Calculations on MgIn₆Sn (P4/mmm) with r2SCAN meta-GGA yield a mean Bader charge (Mg) of 1.40 e, a mean Bader charge (In) of -0.21 e and a mean Bader charge (Sn) of -0.12 e.
Calculations on Cu₂InGaS₄ (I4̄) (temp. 600 K) with r2SCAN meta-GGA yield a lattice thermal conductivity (a) of 3.5 W/(m K), a lattice thermal conductivity (b) of 3.5 W/(m K) and a lattice thermal conductivity (c) of 3.3 W/(m K).
With r2SCAN+rVV10, we obtain for CaSb₂F₁₂ (P1̄) a shear modulus of 9.3 GPa, a Young's modulus of 24.2 GPa, a Poisson ratio of 0.30, a density of 3.99 g/cm³, a hydrostatic bulk modulus of 18.8 GPa and a universal anisotropy index of 2.9.
With r2SCAN+rVV10, we obtain for Ag₃SbSe₂S₂ (C2) a mean Bader basin volume (Ag) of 21.4 Å³, a mean Bader basin volume (Sb) of 20.9 Å³, a mean Bader basin volume (Se) of 29.1 Å³ and a mean Bader basin volume (S) of 25.5 Å³.
Calculations on W3Mo3B4 (Amm2) with r2SCAN meta-GGA yield a unscreened plasma energy of free electrons of 5.87 eV, a least unscreened plasma energy over polarisations of 5.33 eV, a plasmonic quality −ε1/ε2 at 633 nm of 0.48, a sunlight absorbed by an opaque piece of 33 %, a daylight through a 10 nm film of 22 % and a width of hyperbolic range of 0.00 eV.
With r2SCAN+rVV10, we obtain for C11H10BF2IN2 (P-1) a hole mass (at 13° from the normal to the ab plane) of 3.5 m_e, a hole mass (at 19° from the normal to the bc plane) of 17 m_e and a hole mass (at 3° from b) of 28 m_e.
Calculations on GaS (R3̄m) (strained +1.5% in shear between [112̄0] and [0001]) with BEEF-vdW yield an energy relative to the unstrained cell of 0.062 meV/atom and a shear stress of 0.033 GPa.
With r2SCAN+U, we obtain for Mg₃₁NiO₃₂ (Pm3̄m) a rms displacement along one axis at 0 K (Mg) of 0.047 Å, a rms displacement along one axis at 0 K (Ni) of 0.037 Å and a rms displacement along one axis at 0 K (O) of 0.050 Å.
With r2SCAN meta-GGA, we obtain for Ti₄Mn₂Zn₃C₃ (C2/c) a magnetisation of 0.37 T and a spin polarisation at Fermi level of -13 %.
With r2SCAN meta-GGA, we obtain for Y₂Pd₅Cu (Pbam) a unscreened plasma energy of free electrons of 4.25 eV, a lowest plasmon of 0.86 eV, a width of clear window above plasmon of 0.10 eV, a sunlight absorbed by an opaque piece of 48 %, a daylight through a 10 nm film of 16 % and a width of hyperbolic range of 0.00 eV.
Calculations on NaAsS2 (P21/c) with r2SCAN+rVV10 yield a bulk modulus of 23 GPa.
Calculations on Cs₃ZnCl₅ (I4/mcm) with r2SCAN+rVV10 yield a mean on site force constant (Cs) of 29 N/m, a mean on site force constant (Zn) of 135 N/m and a mean on site force constant (Cl) of 54 N/m.